{"compound": "K2NiF4-type RuBa2O4", "method": "r2SCAN+DMFT at 600 K, paramagnetic", "maximum DMFT instantaneous local moment √⟨m_z²⟩ [μ_B]": 1.80, "largest PM-state long-lived site magnetic moment along one axis calculated with DMFT [μ_B]": 1.10, "DMFT band gap in the paramagnetic phase [eV]": 0.0}
{"compound": "AlMn2NiLi2O8", "space_group": "No. 4", "method": "PBEsol+DMFT at 600 K, paramagnetic", "maximum DMFT instantaneous local moment √⟨m_z²⟩ [μ_B]": 3.16, "largest PM-state long-lived site magnetic moment along one axis calculated with DMFT [μ_B]": 3.00, "DMFT band gap in the paramagnetic phase [eV]": 0.5}